Calculations on RuPtGe2Si2 (space group R-3m) with SevenNet-l3i5 (machine-learned potential) yield a unit cell volume (hexagonal axes, Z = 3) of 296.8 Å³ and a volume per atom of 16.49 Å³.
Calculations on LiMgPPt (space group F-43m, cubic) with DFT-PBE yield a unit cell volume of 232.8 Å³, a number of formula units Z of 4 and a volume per atom of 14.55 Å³.
With rMS-RPBEl, we obtain for Mg5O2Te3 (space group I-4m2, tetragonal) a unit cell volume of 466.4 Å³ and a number of formula units Z of 2.
Calculations on AuIn4Sb5 (space group R-3m, rhombohedral) with DFT-HSE06 yield a unit cell volume (hexagonal axes, 30 atoms) of 814.1 Å³.
Calculations on Zn2GeO4 (space group Pbam) with DFT-r2SCAN yield a unit cell volume (Z = 2) of 143.4 Å³.
With AM05, we obtain for AsInS (space group P2_1/m, monoclinic) a unit cell volume of 131.6 Å³ and a number of formula units Z of 2.
Calculations on Al3In3Se2Te4 (space group Cm, monoclinic) with HSE06+D3 yield a unit cell volume (Z = 2) of 777.7 Å³.
Calculations on Ba2Pb4PdPt (space group Amm2, orthorhombic) with DFT-PBEsol yield a unit cell volume (Z = 2) of 444.1 Å³.
With DFT-r2SCAN, we obtain for SSe3Si2 (space group C2, monoclinic) a unit cell volume of 305.6 Å³, a number of formula units Z of 2 and a volume per atom of 25.47 Å³.
With DFT-PBEsol, we obtain for CMoPbSn (space group Pmm2, orthorhombic) a unit cell volume (4 atoms) of 83.64 Å³ and a volume per atom of 20.91 Å³.
With DFT-r2SCAN, we obtain for strontium oxyorthosilicate (Sr3SiO5) (space group P4/ncc, tetragonal) a unit cell volume of 522.0 Å³ and a number of atoms in the cell of 36.
With PET-OMATPES (a learned potential that was trained on r2SCAN), at its own relaxed structure and not DFT's, we obtain for Cu2Sc (space group I4/mmm, tetragonal) a unit cell volume of 89.22 Å³, a number of formula units Z of 2 and a volume per atom of 14.87 Å³.